DFT results

Calculations on P migration by the vacancy mechanism in BAs [F-43m] (zinc-blende, on As's site, paired with a vacancy of As, charge +1) with HSE06 (remark: r2SCAN's barrier changed by +0.53 eV from the smaller supercell to the larger, so it may not be converged in the cell's size; The final single points moved r2SCAN's barrier by -0.16 eV, so it depends on the k-points, or on which electronic state a run finds; In r2SCAN the search met a form with two or more host atoms on other elements' sites, 4.3 eV under the path's top; In r2SCAN a state with 2 unpaired electrons is lower at the lowest form or the saddle, and no path was calculated in it) yield a migration barrier (in all three dimensions) of 5.72 eV. Calculations on TlMnVCl6 [C2] with r²SCAN+U+rVV10 yield an electron density of states mass of 2.2 m_e, an effective density of conduction states at 300 K of 7.9e+19 per cm³, a distance to the next conduction band of its spin of 1.41 eV, a distance to the conduction bottom of the other spin of 1.26 eV, a hole mass of 2.2 m_e and a hole density of states mass of 2.2 m_e. With HSE06 + spin-orbit coupling, we obtain for conduction-band electrons in ordered InSe0.25S0.75 [Pmn21] a highest power factor over relaxation time (300 K) of 3.3 ×10¹⁰ W/(m K² s), a highest power factor over relaxation time (600 K) of 9.2 ×10¹⁰ W/(m K² s) and a highest power factor over relaxation time (900 K) of 19 ×10¹⁰ W/(m K² s). Calculations on Cs2(N3)I [P4/mbm] with r²SCAN+rVV10 yield an electrons per atom (filled shells, Cs 5p) of 6.0, a band centre from the valence band top (filled shells, Cs 5p) of -7.13 eV, an electrons per atom (filled shells, N 2p) of 3.3, a band centre from the valence band top (filled shells, N 2p) of -3.77 eV, an electrons per atom (filled shells, I 5p) of 5.7 and a band centre from the valence band top (filled shells, I 5p) of -0.70 eV.